We ran r²SCAN on Fe4Ni3 (I4/mmm) and found that its density is 8.41 g/cm³, its energy above competing phases is 11 meV/atom, its cohesive energy is 4.74 eV/atom and its states at Fermi level is 0.63 per eV per atom.
When amorphous Si0.72La0.28O1.86 is calculated with r2SCAN+rVV10 (remark: a learned potential made the glass), the density is 3.58 g/cm³.